{"compound": "PtTi₂S₃Se₃", "space_group": "No. 156", "method": "r²SCAN+rVV10", "lowest zone-centre optic mode frequency (negative when imaginary) [cm^-1]": 23.95}
{"compound": "KInSe₂", "space_group": "No. 164", "method": "DFT-PBEsol", "lowest zone-centre optic mode frequency (negative when imaginary) [cm^-1]": 86.36, "average high-frequency dielectric constant": 6.879, "isotropically averaged refractive index n(λ → ∞)": 2.623}
{"compound": "BNbO₄", "space_group": "No. 216", "method": "DFT-r2SCAN", "lowest zone-centre optic mode frequency (negative when imaginary) [cm^-1]": -30.42, "average high-frequency dielectric constant": 2.697, "isotropically averaged refractive index n(λ → ∞)": 1.642, "Δn (ne − no)": 0.000}
{"compound": "WAlO4", "space_group": "Cmmm", "system": "-1% biaxial strain in the (001) plane", "method": "PET-OMAD-S (machine-learned potential)", "lowest zone-centre optic mode frequency (negative when imaginary) [cm^-1]": 178.5}
{"compound": "ScSb2Se2S2Br", "space_group": "C2/m", "system": "+2% uniaxial strain along [010]", "method": "SevenNet-0+D3(BJ) (machine-learned potential)", "lowest zone-centre optic mode frequency (negative when imaginary) [cm^-1]": 37.95}
{"compound": "HfFeNiSi₂", "space_group": "No. 119", "method": "PET-OMat-S (machine-learned potential)", "lowest zone-centre optic mode frequency (negative when imaginary) [cm^-1]": 125.8}
{"compound": "BaSrSbF", "space_group": "No. 129", "system": "in the unit cell of BaSrBiF", "method": "DFT-r2SCAN", "lowest zone-centre optic mode frequency (negative when imaginary) [cm^-1]": 25.71, "average high-frequency dielectric constant": 5.853, "isotropically averaged refractive index n(λ → ∞)": 2.419}
{"compound": "AgCu₂I₄", "space_group": "No. 111", "system": "-2.4% biaxial strain parallel to (001)", "method": "GFN1-xTB (tight binding)", "lowest zone-centre optic mode frequency (negative when imaginary) [cm^-1]": 49.86}